| Formula | Symmetry | Functional | Absorption of a small sphere in water (400 to 700 nm) [μm²/μm³] | Absorption of a small sphere in water (700 to 1350 nm) [μm²/μm³] |
|---|---|---|---|---|
| Ni4 Sc1 Ti3 | R-3m | r2SCAN | 13 | 6.1 |
| Ir3 Rh1 Si4 Y2 | P-4m2 | r2SCAN | 19 | 5.8 |
| B7 Nb3 Ni1 | Cmcm | r2SCAN | 15 | 4.1 |
| Al1 Sc1 Zn2 | P4/mmm | r2SCAN | 18 | 6.0 |
| TaMn3Rh4 | P4/mmm | r2SCAN | 12 | 3.1 |
| B4 Ir4 Y1 | P42/n | r2SCAN | 11 | 4.9 |
| Ag1 Ba6 Zn5 | Cmmm | r2SCAN | 36 | 8.9 |
| Ca3 Sc1 Zn4 | P4/mmm | r2SCAN | 28 | 7.3 |
| Ru1 Sc2 Zr1 | Imm2 | r2SCAN | 14 | 5.4 |
| Y1 Zr2 | Cmcm | r2SCAN | 14 | 4.3 |
| Hf1 O1 Sc1 Zr2 | P4/mmm | r2SCAN | 16 | 5.1 |
| Ni4CuZn5 | P4/mmm | r2SCAN | 25 | 4.6 |
| Al5 Ga3 Sr2 | Ibam | r2SCAN | 9.3 | 4.3 |
| Au8 Ga2 Si1 | C2/m | r2SCAN | 14 | 2.8 |
| Mg14 Ni1 Zr1 | P-6m2 | r2SCAN | 12 | 2.7 |
| Y3Pd3Al8 | Immm | r2SCAN | 14 | 3.9 |
| Co5 Sc1 Ti4 | P4/mmm | r2SCAN | 8.1 | 5.6 |
| Ga1 Ge1 La2 | Amm2 | r2SCAN | 13 | 4.7 |
| pyrite iridium(IV) oxide | - | r2SCAN | 16 | 13 |
| Hf4 N3 P1 | P63/mmc | r2SCAN | 25 | 3.0 |
| Ga3 Y2 Zn1 | Imm2 | r2SCAN | 16 | 6.7 |
| La1 Ru1 Sc1 | P4/nmm | r2SCAN | 12 | 5.1 |
| Cu1 Sb1 Sr1 | I41md | r²SCAN+rVV10 | 14 | 1.2 |
| Co2RhAl3 | P4/mmm | r2SCAN | 19 | 6.9 |